monoclinic CoPdGe2 (space group P2_1) was studied in SevenNet-l3i5 (machine-learned potential), where its unit cell volume equals 116.1 Å³, its number of atoms in the cell equals 8 and its volume per atom equals 14.51 Å³. Within HSEsol, rhombohedral Hg2Cd3S5 (space group R3m) is found to have a unit cell volume (hexagonal axes) of 743.2 Å³ and a number of formula units Z of 3. Within r²SCAN, monoclinic La2YZrP4 (space group P2/m) is found to have a unit cell volume (Z = 1) of 190.4 Å³ and a volume per atom of 23.80 Å³. Within PET-OMat-S (machine-learned potential), LiCuMn2O4 (space group P-1) is found to have a unit cell volume of 96.70 Å³ and a number of formula units Z of 1. trigonal Co2NiBe3 (space group P-3m1) was studied in r²SCAN, where its unit cell volume equals 51.12 Å³, its number of formula units Z equals 1 and its volume per atom equals 8.520 Å³. tetragonal YbAu2 (space group I4/mmm) was studied in PET-OMat-S (machine-learned potential), where its unit cell volume (6 atoms) equals 122.0 Å³. monoclinic RbInS2 (space group C2/c) was studied in r2SCAN0, where its unit cell volume (64 atoms) equals 1907 Å³. Zr4Co (space group Ibam) was studied in EAM (force field), where its unit cell volume equals 406.8 Å³ and its number of atoms in the cell equals 20. Bi2Re2O9 (space group Pbcn) was studied in r²SCAN, where its unit cell volume equals 683.8 Å³ and its number of atoms in the cell equals 52. FeCo3Pd3 (space group Imm2) was studied in EAM (force field), where its unit cell volume equals 181.3 Å³ and its number of atoms in the cell equals 14. Within PBEsol, tetragonal ScTaC2 (space group P4/mmm) is found to have a unit cell volume of 45.14 Å³ and a number of atoms in the cell of 4. Within r2SCAN+U+rVV10, monoclinic NaMn5Br12 (space group C2/m) is found to have a unit cell volume of 974.9 Å³ and a number of atoms in the cell of 36. Within HISS, tetragonal VMoNi8 (space group P4/m) is found to have a unit cell volume of 108.3 Å³ and a number of atoms in the cell of 10. tetragonal ZrNbPd12Sb2 (space group I4/mmm) was studied in HSE06, where its unit cell volume equals 506.4 Å³ and its number of atoms in the cell equals 32. CsLi2Cl3 (space group P-4m2) was studied in r²SCAN, where its unit cell volume equals 151.9 Å³ and its number of formula units Z equals 1. Within PET-OMAD-S (machine-learned potential), tetragonal NbRh (space group P4/mmm) is found to have a unit cell volume (2 atoms) of 30.62 Å³ and a volume per atom of 15.31 Å³. Within PBEsol, monoclinic ScPd3Ag (space group Cm) is found to have a unit cell volume of 158.0 Å³ and a number of atoms in the cell of 10. B27 titanium monosilicide was studied in PBEsol, where its unit cell volume equals 116.0 Å³ and its number of formula units Z equals 4. Within PBEsol, tetragonal Ac2O2BrCl (space group P4mm) is found to have a unit cell volume of 130.2 Å³ and a number of atoms in the cell of 6. Pb2CN2Br2 (space group C2/m) was studied in PET-OMAD-S (machine-learned potential), where its unit cell volume (14 atoms) equals 317.5 Å³. Within OFR2, orthorhombic Ca2BiAsO6 (space group Cmc2_1) is found to have a unit cell volume of 579.6 Å³ and a number of formula units Z of 4. trigonal Be3WN4 (space group P-3m1) was studied in r²SCAN, where its unit cell volume equals 150.9 Å³ and its number of atoms in the cell equals 16. Within PET-OMAD-S (machine-learned potential), orthorhombic In2Al2N3P (space group Pmm2) is found to have a unit cell volume (Z = 1) of 118.7 Å³. PdNiSi (space group F-43m) was studied in MACE-MPA-0 (machine-learned potential), where its unit cell volume (12 atoms) equals 176.6 Å³.